Computed values

## Hf5Te4 [No. 87], (110) facet, 15.0 Å thick
r2SCAN+rVV10 results
vacuum work function: 3.52 eV

## ScRu2Ga [No. 123]
r²SCAN results
elastic constant C11: 272 GPa
elastic constant C12: 129 GPa
elastic constant C13: 125 GPa
elastic constant C33: 303 GPa
elastic constant C44: 75.2 GPa
elastic constant C66: 90.1 GPa

## Ag2In [No. 8]
HSEsol results
mean atomic volume: 18.5 Å³/atom

## ordered W0.75Mo0.25Te0.5Se1.5 [No. 187], 600 K
r2SCAN+rVV10 results
lattice heat conductivity: 14 W/m-K
isotopically pure lattice thermal conductivity: 15 W/m-K
lattice thermal conductivity at a grain size of 100 nm: 8.4 W/m-K
lattice contribution to the thermal diffusivity: 7.6 mm²/s
volumetric specific heat at constant volume: 1.86 MJ/(m³ K)
Cv-weighted anharmonic phonon linewidth as % of frequency: 0.61

## Cu3ScSe3 [No. 148]
r2SCAN + spin-orbit coupling results
r2SCAN band gap with spin-orbit coupling: 0.94 eV

## 2H-WSe2 [P63/mmc], +1% uniaxial strain along [11-20]
HSEsol results
computed lowest direct bandgap: 1.867 eV
experiment: unstrained WSe2 (2H, P63/mmc): smallest direct gap = 1.73 eV

## Ag3HfBr2F6 [No. 12]
HSE06 results
computed spin-resolved band gap (one channel): 3.79 eV

## SrGaBi [Pnma]
r2SCAN+rVV10 results
R at λ = 450 nm: 51 %
R at λ = 550 nm: 49 %
R at λ = 633 nm: 47 %
R at λ = 650 nm: 46 %

## BaTe2 [No. 12]
HSE06 results
computed 1L band gap: 1.86 eV

## PdCu2Au6 [No. 12]
r²SCAN results
mean Pd Bader volume: 15.3 Å^3
mean Cu Bader volume: 11.2 Å^3
mean Au Bader volume: 17.6 Å^3

## PtSc6O12 [No. 148]
r²SCAN results
worst-axis ρ0λ: 191 ×10⁻¹⁶ Ω m²
spin polarization of the current: -100 %

## Li2VO2 [No. 164]
r²SCAN results
bulk modulus K: 123 GPa

## Sc3CuAu2Zn3 [P-62m]
r²SCAN results
magnitude of CQ(Cu): 3.87 MHz
highest nuclear quadrupole resonance frequency of copper: 1.93 MHz
principal EFG component Vzz at the Zn site: -0.93 ×10²¹ V/m²
electric field gradient asymmetry η at the zinc nucleus: 0.88
magnitude of CQ(Zn): 2.75 MHz
highest nuclear quadrupole resonance frequency of zinc: 0.740 MHz

## DyTmO2(CN2) [P3m1]
HSE06 results
remark: 4f levels left out
computed Eg (direct): 5.23 eV

## TaRuAs [F-43m], As vacancy
r2SCAN with HSE06 band edges results
photoluminescence linewidth at 300 K for recombination of a valence-band hole with the defect in charge state 0: 0.19 eV

## Mg5PdAg6 [No. 71]
r²SCAN results
interband contribution to ε2 at 0.5 eV: 119
interband contribution to ε2 at 0.75 eV: 49
interband contribution to ε2 at 1 eV: 21
interband contribution to ε2 at 1.25 eV: 10
interband contribution to ε2 at 1.5 eV: 6.6
interband contribution to ε2 at 2 eV: 6.2